{"formula": "IrAl₃", "sg": "P6₃/mmc", "xc": "r2SCAN", "energy above hull [meV/atom]": 0.0, "cohesive energy [eV/atom]": 5.22, "states at Fermi level [per eV per atom]": 0.22, "unenhanced Sommerfeld coefficient [mJ/(mol K²)]": 2.08, "density [g/cm³]": 7.42, "formation energy with spin-orbit coupling [eV/atom]": -0.735}
{"formula": "FeCo₆Al₅", "sg": "Cmmm", "xc": "r2SCAN", "isochoric heat capacity (50 K) [J/(mol K)]": 22, "isochoric heat capacity (100 K) [J/(mol K)]": 109, "isochoric heat capacity (200 K) [J/(mol K)]": 220, "isochoric heat capacity (298 K) [J/(mol K)]": 258, "isochoric heat capacity (600 K) [J/(mol K)]": 288, "isochoric heat capacity (1000 K) [J/(mol K)]": 295}
{"formula": "Zr3Ni3Zn", "sg": "Cmcm", "xc": "r2SCAN", "energy above hull [meV/atom]": 55, "cohesive energy [eV/atom]": 5.04, "states at Fermi level [per eV per atom]": 0.93, "unenhanced Sommerfeld coefficient [mJ/(mol K²)]": 15.40, "density [g/cm³]": 7.58}
{"formula": "CrNiPd₄", "sg": "C2/m", "xc": "r2SCAN", "energy above hull [meV/atom]": 51, "cohesive energy [eV/atom]": 4.15, "states at Fermi level [per eV per atom]": 0.87, "unenhanced Sommerfeld coefficient [mJ/(mol K²)]": 12.24, "density [g/cm³]": 10.45}
{"formula": "Pd₂AuBi", "sg": "P4/mmm", "xc": "r2SCAN", "energy above hull [meV/atom]": 105, "cohesive energy [eV/atom]": 3.59, "states at Fermi level [per eV per atom]": 0.62, "unenhanced Sommerfeld coefficient [mJ/(mol K²)]": 5.84, "density [g/cm³]": 13.99, "formation energy with spin-orbit coupling [eV/atom]": -0.062}
{"formula": "Ta₄CrMn", "sg": "P4/mmm", "xc": "PBEsol+DMFT", "electronic heat capacity coefficient γ [mJ/(mol K²)]": 12.756}
{"formula": "FePTe₄", "sg": "C2/m", "xc": "PBEsol+DMFT", "electronic heat capacity coefficient γ [mJ/(mol K²)]": 14.670}
{"formula": "Ti₃GeCN", "sg": "P-3m1", "xc": "r2SCAN", "energy above hull [meV/atom]": 19, "cohesive energy [eV/atom]": 6.28, "states at Fermi level [per eV per atom]": 0.34, "unenhanced Sommerfeld coefficient [mJ/(mol K²)]": 4.80, "density [g/cm³]": 5.62}
{"formula": "TbRh₂Ge₂", "sg": "I4/mmm", "xc": "ab initio molecular dynamics (r2SCAN, at a learned potential's melting point)", "heat of fusion by ab initio dynamics [kJ/mol]": 161.5, "change of volume on melting [%]": 6.0, "volume of the crystal at the calculated melting point, by ab initio dynamics [Å³ per atom]": 18.52, "density of the melt at the calculated melting point, by ab initio dynamics [g/cm³]": 8.63, "mean diffusion coefficient of the melt's atoms at the calculated melting point, by ab initio dynamics [10⁻⁵ cm²/s]": 1.9, "density of states at the Fermi level of the melt at the calculated melting point, by ab initio dynamics [per eV and atom]": 0.55}
{"formula": "Ir7Ru", "sg": "P-6m2", "xc": "PBEsol", "mean linear thermal expansion coefficient at 300 K [10⁻⁶/K]": 6.207, "mean Grüneisen parameter at 300 K": 2.457, "heat capacity at constant pressure at 300 K [J/(mol K)]": 199.52, "entropy at 298.15 K [J/(mol K)]": 282.56}
{"formula": "CrB-type tantalum monoboride (TaB)", "xc": "r2SCAN", "vibrational entropy (50 K) [J/(mol K)]": 1.6, "vibrational entropy (100 K) [J/(mol K)]": 8.6, "vibrational entropy (200 K) [J/(mol K)]": 23.8, "vibrational entropy (298 K) [J/(mol K)]": 37.0, "vibrational entropy (600 K) [J/(mol K)]": 66.4, "vibrational entropy (1000 K) [J/(mol K)]": 90.6}
{"formula": "α-NbO2", "sg": "I41/a", "xc": "r2SCAN", "isochoric heat capacity (50 K) [J/(mol K)]": 6.3, "isochoric heat capacity (100 K) [J/(mol K)]": 21.6, "isochoric heat capacity (200 K) [J/(mol K)]": 45.0, "isochoric heat capacity (298 K) [J/(mol K)]": 57.3, "isochoric heat capacity (600 K) [J/(mol K)]": 69.3, "isochoric heat capacity (1000 K) [J/(mol K)]": 72.9, "lab value": "heat capacity = 57.5 J/(mol K) (298 K)"}